With PBE, we obtain for the barium strontium zirconium oxide Ba3SrZr4O12 (space group #6) a unit cell volume of 297.5 Å³, a number of formula units Z of 1 and a volume per atom of 14.88 Å³. With MACE-MPA-0 (machine-learned potential), we obtain for the barium copper oxide BaCu2O3 (space group #65) a unit cell volume of 186.5 Å³, a number of formula units Z of 2 and a volume per atom of 15.54 Å³. With r2SCAN, we obtain for In6PuO12 (space group R-3) a cell volume (hexagonal axes) of 725.6 Å³ and a number of atoms in the cell of 57. Calculations on HfCoSi (space group F-43m) with PBE yield a unit cell volume (Z = 4) of 193.4 Å³ and a volume per atom of 16.12 Å³. Calculations on BaLaZn2Sn2 (space group P-3m1) with vdW-DF3-opt2 yield a unit cell volume (Z = 1) of 170.3 Å³ and a volume per atom of 28.39 Å³. With PBEsol, we obtain for Sc2Sn intermetallic (space group #194) a unit-cell volume of 131.0 Å³ and a number of formula units Z of 2. Calculations on BaLaMn2O6 (space group P4/mmm) with r2SCAN yield a cell volume of 118.5 Å³, a number of atoms in the cell of 10 and a volume per atom of 11.85 Å³. With r²SCAN+rVV10, we obtain for the barium zinc antimonide Ba2Zn2Sb3 (space group #139) a volume of the unit cell (Z = 2) of 423.4 Å³ and a volume per atom of 30.24 Å³. Calculations on the lithium niobium oxide Li7NbO6 (space group #146) with PBEsol yield a unit-cell volume (hexagonal axes, Z = 3) of 383.6 Å³. With HISS, we obtain for HfZrNb2V4Ge4 (space group I4mm) a unit cell volume of 375.5 Å³ and a number of atoms in the cell of 24. With PET-MAD-S 1.6 (machine-learned potential), we obtain for the barium gold phosphide BaAuP (space group #194) a unit cell volume of 154.4 Å³ and a number of formula units Z of 2. With SevenNet-0 (machine-learned potential), we obtain for Cs2AgSbCl6 double perovskite (space group Fm-3m) a unit cell volume (40 atoms) of 1281 Å³. Calculations on the cesium uranium oxide Cs2UO4 (space group #55) with r²SCAN+rVV10 yield a cell volume V (14 atoms) of 291.8 Å³. Calculations on half-Heusler SnAuMg (space group #216) with r2SCAN yield a cell volume V of 266.6 Å³ and a number of atoms in the cell of 12. With LDA, we obtain for Sr2Ca2Mg2P2BiSb (space group #8) a cell volume V (Z = 2) of 545.3 Å³ and a volume per atom of 27.26 Å³. With r2SCAN, we obtain for Ti3Sn8 intermetallic (space group #47) a unit cell volume (11 atoms) of 259.3 Å³ and a volume per atom of 23.57 Å³. Calculations on SrBaNBr (space group #160) with HSE06 yield a cell volume (hexagonal axes) of 321.6 Å³ and a number of atoms in the cell of 12. Calculations on the lithium magnesium gold selenide LiMgAuSe2 (space group #49) with optB86b-vdW yield a unit cell volume of 221.0 Å³, a number of formula units Z of 2 and a volume per atom of 22.10 Å³. With r2SCAN, we obtain for Cu8Be (space group I4/mmm) a unit-cell volume (Z = 2) of 200.0 Å³. Calculations on the magnesium indium chloride MgInCl3 (space group #148) with r²SCAN+rVV10 yield a unit cell volume (hexagonal axes) of 821.1 Å³ and a number of formula units Z of 6. With HSE06+D3, we obtain for Si2H8NO2P (space group #14) a cell volume V of 666.1 Å³, a number of formula units Z of 4 and a volume per atom of 11.89 Å³. With r2SCAN, we obtain for Cd6Cu intermetallic (space group #148) a unit-cell volume (hexagonal axes) of 433.2 Å³, a number of formula units Z of 3 and a volume per atom of 20.63 Å³. With AM05, we obtain for IrNiCu intermetallic (space group #107) a volume of the unit cell of 72.23 Å³ and a number of atoms in the cell of 6. With PET-MAD-S 1.6 (machine-learned potential), we obtain for HfVCSi (space group Pmn21) a unit-cell volume of 109.1 Å³ and a number of atoms in the cell of 8. Calculations on GeSn3O8 (space group #47) with MACE-MPA-0 (machine-learned potential) yield a volume of the conventional unit cell of 142.5 Å³ and a number of formula units Z of 1. Calculations on the magnesium cadmium zinc telluride Mg2CdZnTe4 (space group #115) with WC yield a conventional cell volume (8 atoms) of 261.5 Å³. With TM, we obtain for BaAu3Ag2 intermetallic (space group #191) a volume of the unit cell (6 atoms) of 129.2 Å³. Calculations on Mo4B2SnGe (space group #187) with SCAN yield a volume of the unit cell of 112.8 Å³ and a number of formula units Z of 1. Calculations on Al4P2AsSb (space group #111) with PET-OMAD-S (machine-learned potential) yield a conventional cell volume of 184.2 Å³, a number of formula units Z of 1 and a volume per atom of 23.02 Å³. With r2SCAN, we obtain for the cobalt gallium oxide Co3Ga3O8 (space group #212) a cell volume (Z = 4) of 564.5 Å³. With HSE06, we obtain for NaCl-type USb a volume of the unit cell (Z = 4) of 260.3 Å³ and a volume per atom of 32.53 Å³. With r2SCAN, we obtain for NbW intermetallic (space group #221) a volume of the unit cell of 33.58 Å³ and a number of atoms in the cell of 2.